Simulation summary

With r²SCAN+U, we obtain for Ba2 Ni1 O6 Tc1 [Fm-3m] a total magnetic moment per formula unit of 3.0 μB. Calculations on Rb2NiO2 [I4/mmm] with r²SCAN+rVV10 (remark: other calculations of this phase find no net moment) yield a total magnetic moment of 2.0 μB/formula unit. With r²SCAN+rVV10, we obtain for Sn3VS2Se6 [P3m1] (remark: another spin order may be lower) a magnetic moment of 1.07 μB/formula unit. Calculations on Al2 Fe1 Mn4 V1 [P4/mmm] with vdW-DF-cx (remark: doubtful; another spin order may be lower) yield a total spin moment of 5.00 μB per formula unit. Calculations on Ga1 Mn1 Pd1 Rh1 [F-43m] with PBEsol+SOC (remark: another spin order may be lower) yield a total magnetization per formula unit of 4.36 Bohr magnetons. With r²SCAN+rVV10, we obtain for Cd5 O1 S4 [P21] a total magnetization per formula unit of 0.00 Bohr magnetons. Calculations on BaPbP2Se6 [P-1] with r²SCAN+rVV10 yield a net moment of 0.00 μB/formula unit. With r²SCAN+rVV10, we obtain for RaSrTi2O6 [Pm-3m] a net magnetic moment of 0.00 μB per formula unit. With PBE, we obtain for Ni3 Rb1 S3 [Fmmm] a total spin moment of 0.00 μB per formula unit. Calculations on Co1 La1 Sb2 [P4/nmm] with mBEEF (remark: other calculations of this phase find no net moment) yield a total spin moment of 1.31 μB per formula unit. With PBEsol, we obtain for Li1 Na1 Ni1 O2 Rb1 [I-4m2] (remark: another spin order may be lower) a net moment per formula unit of 1.00 μB. Calculations on Co1 Rh5 [P-3m1] with vdW-DF-cx yield a total magnetization per formula unit of 1.84 Bohr magnetons.